Simulation summary

Task: estimate the r²SCAN result for Zr$_4$C$_3$ (space group No. 166).
Answer: formation energy from the elements -0.90 eV/atom

Q: What does r²SCAN give for Au$_6$Ga$_5$ (space group No. 8)?
A: The formation energy from the elements is -0.09 eV/atom.

Q: What does BLYP give for NaIrS$_2$ (space group No. 160)?
A: The formation energy from the elements is -0.74 eV/atom.

Q: What does r²SCAN give for cubic double perovskite barium zinc tungstate?
A: The formation energy from the elements is -2.71 eV/atom.

Q: What does r²SCAN give for Hf2Sn4Ta2O13 (space group C2221)?
A: The formation energy from the elements is -2.60 eV/atom.

Q: What does r2SCAN+rVV10 give for Y$_8$InS$_4$ (space group No. 87)?
A: The formation energy from the elements is -1.48 eV/atom.

Task: estimate the r2SCAN+rVV10 result for Mo$_3$Se$_4$S$_2$ (space group No. 156).
Answer: formation energy from the elements -0.81 eV/atom

Task: estimate the optB86b-vdW result for TaCo4Al5 (space group P4/mmm) (remark: doubtful: it includes the strain energy of another functional's geometry).
Answer: formation energy from the elements -0.54 eV/atom

Task: estimate the r²SCAN result for UCoAs$_2$ (space group No. 129).
Answer: formation energy from the elements -0.71 eV/atom

Q: What does PET-OMat-S (machine-learned potential) give for Hg$_5$S$_2$Te$_3$ (space group No. 119)?
A: The formation energy from the elements is -0.12 eV/atom.

Task: estimate the r2SCAN+rVV10 result for Cd$_3$MnS$_4$ (space group No. 215).
Answer: formation energy from the elements -0.85 eV/atom

Q: What does r2SCAN+rVV10 give for C$_{11}$H$_{21}$N$_2$O$_5$P (space group No. 4)?
A: The formation energy from the elements is -0.40 eV/atom.

Task: estimate the r²SCAN result for Li$_3$Bi$_7$S$_{12}$ (space group No. 12).
Answer: formation energy from the elements -0.66 eV/atom

Q: What does SevenNet-0 (machine-learned potential) give for Sc$_4$Ag$_2$CuAl (space group No. 166)?
A: The formation energy from the elements is -0.34 eV/atom.

Q: What does r2SCAN+rVV10 give for MgAl2Se4 (space group P-42m)?
A: The formation energy from the elements is -1.13 eV/atom.

Task: estimate the r2SCAN+rVV10 result for chalcopyrite BeSnP$_2$.
Answer: formation energy from the elements -0.30 eV/atom

Q: What does MACE-MPA-0 (machine-learned potential) give for Ba$_4$TaNbO$_9$ (space group No. 158)?
A: The formation energy from the elements is -2.96 eV/atom.

Q: What does r2SCAN+rVV10 give for Ba3GaAs3 (space group Pnma)?
A: The formation energy from the elements is -1.20 eV/atom.

Q: What does r2SCAN+rVV10 give for RbPSeS2 (space group Immm)?
A: The formation energy from the elements is -0.76 eV/atom.

Q: What does r²SCAN give for Cu$_2$AlO$_4$ (space group No. 227)?
A: The formation energy from the elements is -1.52 eV/atom.

Q: What does r2SCAN+rVV10 give for La$_6$AlSb$_2$ (space group No. 189)?
A: The formation energy from the elements is -0.82 eV/atom.

Q: What does PET-MAD-S 1.6 (machine-learned potential) give for Ti2S (space group P-3m1)?
A: The formation energy from the elements is -1.15 eV/atom.

Q: What does SevenNet-l3i5 (machine-learned potential) give for Ti$_3$GeSi$_5$ (space group No. 107)?
A: The formation energy from the elements is -0.37 eV/atom.

Task: estimate the r²SCAN result for Ca$_2$CuZnAl$_2$Sb$_2$O$_{12}$ (space group No. 86).
Answer: formation energy from the elements -2.33 eV/atom

Q: What does r²SCAN give for NbV$_2$C$_2$ (space group No. 166)?
A: The formation energy from the elements is -0.57 eV/atom.

Q: What does rev-vdW-DF2 give for A15 vanadium-gallium?
A: The formation energy from the elements is -0.17 eV/atom.

Q: What does r²SCAN give for Zr2TiNiPd3As4 (space group Pm)?
A: The formation energy from the elements is -0.84 eV/atom.

Task: estimate the r²SCAN result for Ag4PaF10 (space group I4/m).
Answer: formation energy from the elements -2.36 eV/atom

Task: estimate the PBE0 result for LiAg$_7$Au$_8$F$_{32}$ (space group No. 97).
Answer: formation energy from the elements -1.26 eV/atom

Task: estimate the r²SCAN result for La$_2$NiSi (space group No. 38).
Answer: formation energy from the elements -0.57 eV/atom

Task: estimate the r2SCAN+rVV10 result for C$_{10}$H$_{13}$Cl$_2$N$_3$O$_4$ (space group No. 2).
Answer: formation energy from the elements -0.40 eV/atom

Q: What does r2SCAN+U give for Sr$_4$Bi$_4$Mn$_2$Nb$_4$O$_{23}$ (space group No. 12)?
A: The formation energy from the elements is -2.58 eV/atom.